NiRh₆Pt₅ intermetallic (Immm) / r²SCAN with spin–orbit coupling / μ₀H_K: 11 T / magnetic hardness parameter κ: 3.93 / BH_max limit: 23 kJ/m³ / spin magnetization μ₀M: 0.34 T